Calculated properties

According to r2SCAN+rVV10, barium yttrium scandium sulfide (Ba3YScS6) in R-3c (at T = 300 K) has a frequency at 50% cumulative lattice thermal conductivity of 40 cm^-1 and a frequency at 90% cumulative lattice thermal conductivity of 173 cm^-1.
At the DFT (PBEsol) level, LiLuSiCO6 in R3 shows a volume per atom of 11.4 Å3/atom.
According to DFT (r2SCAN), ScMnZn11 intermetallic in C2/m has an electronic density of states at the Fermi level N(EF) of 0.23 per eV per atom.
According to hybrid DFT (HSE06), the hydrogen interstitial (H_i) in amorphous InGaZnO4 (remark: this method failed its lab check; a learned potential made the glass; often metastable) has a standard deviation of the (+1/-1) charge transition level above the VBM across sites of 0.12 eV.
At the DFT (r2SCAN) level, RuAl12 intermetallic in Im-3 shows an E_f of -0.18 eV atom⁻¹.
At the r2SCAN+rVV10 level, copper niobium selenide (CuNb2Se4) in P3m1 shows a shear modulus of elasticity of 30.4 GPa, a Young modulus of 78.2 GPa, a negative ratio of transverse to axial strain of 0.29, a crystal density of 6.61 g/cc, a hydrostatic bulk modulus of 58.4 GPa and a universal anisotropy index A^U of 2.6.
At the DFT (r2SCAN) level, yttrium uranium phosphide (YU3P4) in Cmmm shows an occupation n_4d per Y atom of 1.9, an occupation n_6d per U atom of 2.6, an occupation n_5f per U atom of 2.9, an occupied U 5f band center relative to the Fermi level of -0.62 eV, an occupation n_3p per P atom of 3.6 and an occupied P 3p band center relative to the Fermi level of -2.80 eV.
According to DFT (r2SCAN), Cu2AgAu2 intermetallic in P4/mbm has an ε2^inter(0.5 eV) of 73, an ε2^inter(0.75 eV) of 42, an ε2^inter(1 eV) of 31, an ε2^inter(1.25 eV) of 22, an ε2^inter(1.5 eV) of 15 and an ε2^inter(2 eV) of 10.
At the PBEsol + SOC level, Pt7Cu intermetallic in Fm-3m shows a superconducting energy gap of 0.029 meV, a London length λL of 38 nm, a SC coherence length (ξ) of 2200 nm, a phonon-enhanced Sommerfeld coefficient of 32 mJ/(K² mol of formula units), an electronic density of states N(EF) for both spin directions of 1.23 per eV per atom and a plasma frequency of 6.2 eV.
According to DFT (r2SCAN), Sc4NiC2Bi in P-6m2 has a bare conduction-electron plasma energy Ep of 3.65 eV, a smallest principal Drude plasma energy ħω_p of 0.83 eV, a lowest plasmon frequency of 13.21 eV, a percentage of solar radiation absorbed by an opaque slab of 47 %, a luminous transmittance of a 10 nm thick film of 24 % and a spectral extent of optical hyperbolicity of 0.44 eV.
At the DFT (r2SCAN) level, Mn2FeGa in Fm-3m shows an average Bader charge of Mn of 0.30 e, an average Bader charge of Fe of -0.21 e and an average Bader charge of Ga of -0.39 e.
At the DFT (r2SCAN) level, AgPtBr2F4 in C2/m shows an electronic density of states at the Fermi level N(EF) of 0.37 per eV per atom.